Computed values

Calculations on AlGeMn4 (Amm2) with r2SCAN yield a cell volume V of 168.6 Å³, a number of formula units Z of 2 and a volume per atom of 14.05 Å³. Calculations on Co2Y (P6_3/mmc) with r2SCAN yield a unit-cell volume (12 atoms) of 188.0 Å³. Calculations on CsS2Sb (P2_1/c) with r2SCAN+rVV10 yield a conventional cell volume (16 atoms) of 514.1 Å³. Calculations on CaGe2O10SrTi2 (P2_1) with r2SCAN+rVV10 yield a cell volume of 393.3 Å³ and a number of formula units Z of 2. With SCAN+rVV10, we obtain for BaYLiAg (I4/mmm) a unit cell volume of 462.0 Å³ and a number of formula units Z of 4. With PBEsol, we obtain for GeSiW (I4mm) a unit cell volume of 84.85 Å³ and a number of atoms in the cell of 6. Calculations on germanium disulfide (P4_2/nmc) with r2SCAN+D3(BJ) yield a cell volume V of 132.7 Å³ and a number of atoms in the cell of 6. Calculations on CoMnTe4Zr12 (P-62m) with LDA yield a unit cell volume (Z = 1) of 361.3 Å³. Calculations on CRu2SiTh (Cmcm) with PBEsol yield a unit-cell volume (Z = 4) of 309.4 Å³ and a volume per atom of 15.47 Å³. With r2SCAN, we obtain for C3NbSi2 (P3m1) a unit cell volume of 139.9 Å³ and a number of atoms in the cell of 12. With r2SCAN, we obtain for Ti7SiN8 (Fm-3m) a volume of the conventional unit cell (64 atoms) of 593.3 Å³. With r2SCAN, we obtain for Cu6InSn (P-6m2) a cell volume (8 atoms) of 111.7 Å³.